First-principles data

crystal, space group, system, method, result
Mg(VO)2(PO4)2, "P21/c, monoclinic", -, r2SCAN+U and HSE06, ν of the strongest IR band 811 cm⁻¹; infrared intensity IIR of the strongest IR-active phonon 3440 km/mol; sum of infrared (IR) band intensities 16615 km/mol; max. polar LO freq. 1214 cm⁻¹
cubic zinc(II) selenide, -, complex formed by a substitutional indium impurity at the zinc site and a selenium monovacancy, DFT-r2SCAN, transition level ε(+3/+1) measured from the VBM -0.07 eV; transition level ε(+1/-1) measured from the VBM 1.61 eV